When monoclinic At4Pa (space group C2/m, No. 12) is calculated with r2SCAN+rVV10, the formation energy relative to the convex hull is 5 meV/atom, the density ρ is 7.52 g/cm3 and the formation energy per atom including spin-orbit coupling is -0.704 eV/atom.

We ran r2SCAN+rVV10 on monoclinic As4Si2Sr3 (space group C2/c, No. 15) and found that its formation energy relative to the convex hull is 0.0 meV/atom, its E_coh is 4.09 eV/atom and its density ρ is 4.27 g/cm3.

We ran DFT-r2SCAN on BaRu(BO3)2 (space group R-3c) and found that its formation energy relative to the convex hull is 69 meV/atom, its E_coh is 6.10 eV/atom and its density ρ is 4.78 g/cm3.